Simulation summary

We ran r²SCAN on Sr₂CuO₂F₂ (I4/mmm) and found that its ∂Eg/∂p is 2.1 meV/GPa, its calculated V(dE_g/dV) is -0.21 eV, its calculated hydrostatic deformation potential of the lowest direct gap (dE/d ln V) is -0.38 eV, its relative change in magnetic moment per unit volumetric strain, (dM/M)/(dV/V) is 0.23 and its K is 100 GPa.

When InSbSe (Cm) is calculated with r²SCAN+rVV10, the ∂Eg/∂p is 28.0 meV/GPa, the calculated V(dE_g/dV) is -0.56 eV and the K is 19.9 GPa.

We ran r²SCAN on bismuth copper oxide (Bi₂CuO₄) (I4cm) and found that its ∂Eg/∂p is -27.9 meV/GPa, its calculated V(dE_g/dV) is 1.27 eV, its calculated hydrostatic deformation potential of the lowest direct gap (dE/d ln V) is 0.65 eV, its relative change in magnetic moment per unit volumetric strain, (dM/M)/(dV/V) is 0.04 and its K is 45.4 GPa.

When potassium gadolinium fluoride (K₃GdF₆) (P2₁/c) is calculated with r²SCAN, the ∂Eg/∂p is 3.3 meV/GPa, the calculated V(dE_g/dV) is -0.11 eV, the calculated hydrostatic deformation potential of the lowest direct gap (dE/d ln V) is -2.77 eV, the relative change in magnetic moment per unit volumetric strain, (dM/M)/(dV/V) is 0.00 and the K is 32.6 GPa.